Simulation summary

## NiPtGe2 (space group P21/m)
r2SCAN results
bulk modulus B_0: 155 GPa

## Ag3PSe4 (space group P-43m, cubic)
PET-MAD-S 1.6 (machine-learned potential) results
bulk modulus B_0: 50 GPa

## Zr2AgAl3 (space group R-3m, rhombohedral)
r2SCAN results
bulk modulus B_0: 121 GPa

## double perovskite LiLa2NbO6
SevenNet-l3i5+D3(BJ) (machine-learned potential) results
bulk modulus B_0: 103 GPa